- AgCoF3 (space group R-3c), double counting: following, kelvin: 600: PBEsol+DMFT at 600 K percentage of magnetic-ion-derived states at the poorer edge of the DMFT gap Eg, reported as 0 if Eg is zero or set by a wide band 0.0 %
- Co2Ni7H (space group P-31m), double counting: fixed, kelvin: 600: PBEsol+DMFT at 600 K with a fixed double counting percentage of magnetic-ion-derived states at the poorer edge of the DMFT gap Eg, reported as 0 if Eg is zero or set by a wide band 0.0 %, mean persistent Co moment (DMFT) 1.1 μB
- LiV3S6 (space group P-1), u: 5.1, double counting: fixed, kelvin: 600: PBEsol+DMFT at 600 K with U = 5.1 eV and a fixed double counting percentage of magnetic-ion-derived states at the poorer edge of the DMFT gap Eg, reported as 0 if Eg is zero or set by a wide band 0.0 %
- CaCuO2 (space group P4/mmm), u: 12.0, double counting: following, kelvin: 600: PBEsol+DMFT at 600 K with U = 12 eV percentage of magnetic-ion-derived states at the poorer edge of the DMFT gap Eg, reported as 0 if Eg is zero or set by a wide band 59 %